When Br4ClIn5 (R-3m, #166) is calculated with r²SCAN+rVV10, the hole mass (in the ab plane) is 0.29 m_e and the hole mass (along c) is 0.33 m_e.